GGA-PBEsol predicts that Pb2HfTiO6 (Pmm2) has a cell volume of 134.4 Å³, a number of formula units Z of 1 and a volume per atom of 13.44 Å³. HSE gives ScIrGa (P-6m2) a unit cell volume (3 atoms) of 50.01 Å³. GGA-PBEsol predicts that Pd3Sn4 (C2/m) has a cell volume of 282.6 Å³, a number of formula units Z of 2 and a volume per atom of 20.18 Å³. SevenNet-l3i5 (machine-learned potential) gives D022 VNi3 (I4/mmm) a volume of the unit cell (Z = 2) of 89.19 Å³. LDA gives Ni2HfGa (Fm-3m) a unit cell volume of 209.4 Å³ and a number of formula units Z of 4. GGA-PBEsol predicts that Sr2HgN2 (I4/mmm) has a unit cell volume (10 atoms) of 197.4 Å³. optB88-vdW gives KSnBrI2 (P2_1/m) a volume of the unit cell (10 atoms) of 378.0 Å³ and a volume per atom of 37.80 Å³. GGA-PBEsol predicts that HfWCSi (R3m) has a cell volume (hexagonal axes, Z = 3) of 168.0 Å³ and a volume per atom of 14.00 Å³. GGA-PBEsol predicts that NiCo2SiGe (P3m1) has a volume of the unit cell (5 atoms) of 60.15 Å³. SevenNet-l3i5 (machine-learned potential) predicts that Mg2WN3 (C2/c) has a unit-cell volume (Z = 4) of 287.5 Å³. GGA-PBE predicts that VW2N3 (Amm2) has a cell volume V of 117.7 Å³, a number of atoms in the cell of 12 and a volume per atom of 9.806 Å³. HSE predicts that Co4P4SeS3 (R3) has a volume of the conventional unit cell (hexagonal axes) of 481.4 Å³ and a number of formula units Z of 3.